| Crystal | Symmetry | System | measured | Method | Remark | Result |
|---|---|---|---|---|---|---|
| tetragonal CuAlO₂ | P4₁2₁2 | - | - | DFT-HSE06 | - | computed minimum direct band gap 3.08 eV |
| CoRh2Ir | Cm | - | - | DFT-r2SCAN | - | E_f 0.0 eV per atom |
| LaRhAg | Pmma | - | - | DFT-r2SCAN | - | N_5d(EF) of La in states/(eV·La atom) 0.47; N_4f(EF) of La in states/(eV·La atom) 0.057; N_4d(EF) of Rh in states/(eV·Rh atom) 0.67; N_4d(EF) of Ag in states/(eV·Ag atom) 0.052 |
| trigonal SrMg₂S₃ | P3̄m1 | La(Sr) defect, in the growth limit that most favours this defect | - | r²SCAN with HSE06 band edges | further charges may be stable | formation energy (EF = Eg/2) -0.58 eV |
| tetragonal Mn₂CoAl | P4mm | - | - | DFT-r2SCAN | - | plasma frequency 3.78 eV; root-mean-square Fermi velocity 3.70 ×10⁵ m/s; figure of merit ρ0λ 14.8 ×10⁻¹⁶ Ω m²; smallest intraband plasma frequency 2.58 eV; ωp,max 4.26 eV; ρ0λ along the best axis 13.1 ×10⁻¹⁶ Ω m² |
| cubic Ba₄BiSn₃O₁₂ | Im3̄m | - | - | DFT-r2SCAN | - | mean imaginary dielectric constant ε₂ due to interband transitions at wavelengths of 800 to 2500 nm 0.00 |
| BaRh2IrGa4 | R-3m | - | - | DFT-r2SCAN | - | ε′(633 nm) 2.7; Im(ε) at 633 nm 15 |
| monoclinic Cs₃TmBi₂Se₆ | C2/m | - | - | r²SCAN+rVV10 shifted to the HSE06 gap | 4f levels left out | computed offset of the absorption onset above the band gap 0.51 eV; threshold energy for direct absorption of 10 per micrometer 2.96 eV; optical absorption coefficient for vertical transitions at a wavelength of 589 nm 0.00 per μm; photovoltaic efficiency limit of a 0.5 μm film from direct optical transitions 6.1 % |
| hexagonal C (0001)/trigonal La₂O₃ (0001) | - | - | - | r²SCAN+rVV10 | this method failed a lab check: work of separation | W_sep 0.365 J/m^2 |
| PbS | Cmcm | interstitial Ge | - | the study of a defect (r²SCAN+rVV10, against HSE06's band edges) | - | E_f(defect) at EF = (EV + EC)/2 for the most favorable chemical potentials 1.25 eV; midgap interstitial formation energy E_form relative to the elemental phase 1.25 eV |
| monoclinic SrMg₉Ga₃ | C2/m | - | - | DFT-r2SCAN | - | imaginary dielectric function ε2 (interband only) at 0.5 eV 123; imaginary dielectric function ε2 (interband only) at 0.75 eV 89; imaginary dielectric function ε2 (interband only) at 1 eV 58; imaginary dielectric function ε2 (interband only) at 1.25 eV 45; imaginary dielectric function ε2 (interband only) at 1.5 eV 34; imaginary dielectric function ε2 (interband only) at 2 eV 19 |
| rhombohedral AlTe | R3m | - | - | r²SCAN+rVV10 and r²SCAN | - | average ħω_LO 36 meV |
| rhombohedral SrTiO₃ | R3̄c | (101̄1) face, terminated by half a layer of SrO over O, from the bulk band edges | SrTiO3 (perovskite, Pm-3m): surface electron affinity = 4.1 eV | DFT-r2SCAN | - | surface electron affinity χ 3.9 eV |
| monoclinic CaLaMnNbO₆ | Pc | - | - | r²SCAN+U shifted to the HSE06 gap | - | refractive index (589 nm, 18° from c) 2.18; index of refraction at 589 nm along a principal axis tilted 18° from a 2.21; 589 nm refractive index along an indicatrix axis inclined at 4° to b 2.21 |
| tetragonal La₄BiSb₂ | I4̄2d | - | - | r²SCAN+rVV10 | - | principal EFG component Vzz at the La site -4.66 ×10²¹ V/m²; asymmetry parameter of the electric field gradient at La 0.32; absolute value of eQV_zz/h at the lanthanum nucleus 23.2 MHz; max. NQR freq. (La) 4.92 MHz; principal EFG component Vzz at the Bi site 13.7 ×10²¹ V/m²; asymmetry parameter of the electric field gradient at Bi 0.00 |
| interface between Ru₂P and Si (100) | - | - | - | r²SCAN with HSE06 band edges | this method failed its lab check | n-type SBH 0.53 eV; p-type SBH 0.59 eV |